monoclinic Al₃Mg₃Sc₂ (Pm) was studied in DFT-r2SCAN, where its DOS at EF equals 0.51 per eV per atom.
Within DFT-r2SCAN, tetragonal Al₃Pt₄Y₂Si (P4̄m2) is found to have an average QTAIM atomic volume of Y of 15.3 Å^3, an average QTAIM atomic volume of Pt of 28.8 Å^3, an average QTAIM atomic volume of Al of 6.5 Å^3 and an average QTAIM atomic volume of Si of 13.5 Å^3.
Within DFT-r2SCAN, tetragonal CuPt₆Sc (P4/mmm) is found to have a mean atomic volume of 15.1 Å³ per atom.
rhombohedral Gd₇Cs₂SiCl₁₈ (R3̄) was studied in r2SCAN+rVV10, where its electric field gradient (EFG) Vzz at cesium nuclei equals -1.02 ×10²¹ V/m², its electric field gradient asymmetry η at the cesium nucleus equals 0.25, its magnitude of CQ(Cs) equals 0.084 MHz, its highest-frequency Cs NQR line equals 0.018 MHz, its electric field gradient (EFG) Vzz at silicon nuclei equals 0.55 ×10²¹ V/m² and its electric field gradient asymmetry η at the silicon nucleus equals 0.25.